DFT results

monoclinic CuYSTe [P2_1/c] by MACE-MPA-0 (machine-learned potential) => unit-cell volume 348.9 Å³, number of formula units Z 4, volume per atom 21.80 Å³
orthorhombic CoNbZrLi [Pmm2] by GGA-PBE => unit-cell volume (Z = 2) 126.9 Å³
tetragonal Bi2ZnRa [I4/mmm] by r2SCAN+rVV10 => unit-cell volume (Z = 4) 534.9 Å³
rhombohedral Se [R-3] by r2SCAN+D3(BJ) => unit-cell volume (hexagonal axes, 18 atoms) 491.2 Å³
tetragonal PrSCl [P4/nmm] by r2SCAN meta-GGA => unit-cell volume (6 atoms) 136.8 Å³, volume per atom 22.80 Å³
rhombohedral Pt3RuCa2 [R-3m] by GGA-PBEsol => unit-cell volume (hexagonal axes, 18 atoms) 323.7 Å³
tetragonal SnBeAg2S4 [I-42m] by r2SCAN meta-GGA => unit-cell volume (16 atoms) 338.4 Å³
Li2TeF6 [P-31m] by PET-MAD-S 1.6 (machine-learned potential) => unit-cell volume 102.5 Å³, number of atoms in the cell 9, volume per atom 11.39 Å³
orthorhombic LaRbSi4 [C222_1] by PET-OMat-S (machine-learned potential) => unit-cell volume (Z = 4) 573.1 Å³
orthorhombic SnSiO4 [Cmmm] by PET-OMat-S (machine-learned potential) => unit-cell volume 122.6 Å³, number of formula units Z 2, volume per atom 10.22 Å³
Si2CGe [P-4m2] by GGA-PBE => unit-cell volume (Z = 1) 61.75 Å³
trigonal MgCuLiS2 [P3m1] by r2SCAN meta-GGA => unit-cell volume (Z = 1) 87.40 Å³
NaCl-type SnS by GGA-PBEsol => unit-cell volume 188.7 Å³, number of atoms in the cell 8
orthorhombic AlCsSe2 [Ama2] by r2SCAN meta-GGA => unit-cell volume (Z = 4) 620.6 Å³, volume per atom 38.79 Å³
Ca2ScMnBi4 [P-4m2] by PET-OMat-S (machine-learned potential) => unit-cell volume 233.1 Å³, number of formula units Z 1
chalcopyrite AlCuSe2 by HSE06+D3 => unit-cell volume (16 atoms) 335.7 Å³
PdNi2Si2 [I4/mmm] by GGA-PBEsol => unit-cell volume (Z = 2) 127.9 Å³
orthorhombic Mo3NbCN [Imm2] by GGA-PBEsol => unit-cell volume 146.4 Å³, number of formula units Z 2
MnNiP [P-62m] by GGA-PBEsol => unit-cell volume 98.54 Å³, number of formula units Z 3
monoclinic MnNiSi2O6 [P2_1/c] by r2SCAN+U => unit-cell volume 429.6 Å³, number of atoms in the cell 40
hexagonal ReTiGe [P-62m] by r2SCAN meta-GGA => unit-cell volume 134.8 Å³, number of atoms in the cell 9
Rb2AgScCl6 [Fm-3m] by r2SCAN meta-GGA => unit-cell volume 1112 Å³, number of atoms in the cell 40, volume per atom 27.80 Å³
wurtzite AlAs by DFT-LDA => unit-cell volume 89.50 Å³, number of atoms in the cell 4
tetragonal CuCa2O2I2 [P4/mnc] by r2SCAN+U+rVV10 => unit-cell volume (70 atoms) 1564 Å³
cubic AlCsO2 [Fd-3m] by r2SCAN+rVV10 => unit-cell volume (Z = 8) 531.2 Å³, volume per atom 16.60 Å³
rhombohedral NaPS2 [R-3m] by HSE06 hybrid DFT => unit-cell volume (hexagonal axes, Z = 3) 219.8 Å³
tetragonal MnLa3N5 [I4/mcm] by r2SCAN meta-GGA => unit-cell volume (Z = 4) 528.1 Å³
trigonal Zn5MgO6 [P3m1] by PET-OMAD-S (machine-learned potential) => unit-cell volume 141.9 Å³, number of atoms in the cell 12, volume per atom 11.83 Å³
orthorhombic Ca2SrSb2 [Pnma] by r2SCAN meta-GGA => unit-cell volume 690.6 Å³, number of formula units Z 4
tetragonal Au4Nb [I4/mmm] by PBEsol+SOC => unit-cell volume (Z = 2) 168.8 Å³
tetragonal Zr2Si [I4/mcm] by MACE-MPA-0 (machine-learned potential) => unit-cell volume (12 atoms) 232.1 Å³
monoclinic AlGa2In4As7 [C2] by HSE06 hybrid DFT => unit-cell volume (Z = 2) 724.7 Å³, volume per atom 25.88 Å³